{"compound": "C2/c Nb2O5(100) on Pnma YScO3(110)", "method": "r²SCAN+rVV10 with HSE06 band edges", "VBM of the film relative to the substrate [eV]": -0.847, "CBM of the film relative to the substrate [eV]": -3.04}
{"compound": "monoclinic BaBiO3(10-1)/cubic CdSe(110) heterostructure", "method": "r²SCAN+rVV10 with HSE06 band edges", "VBM of the film relative to the substrate [eV]": 0.65, "CBM of the film relative to the substrate [eV]": -0.15}
{"compound": "rhombohedral AgScO2(01-12)/zinc-blende AlSb(110) heterostructure", "method": "r²SCAN+rVV10 with HSE06 band edges", "VBM of the film relative to the substrate [eV]": -1.92, "CBM of the film relative to the substrate [eV]": 0.05}
{"compound": "monoclinic NdS2(100)/hexagonal MoSe2(0001) heterostructure", "method": "r²SCAN+rVV10 with HSE06 band edges", "remark": "4f levels left out", "VBM of the film relative to the substrate [eV]": -0.597, "CBM of the film relative to the substrate [eV]": -0.982}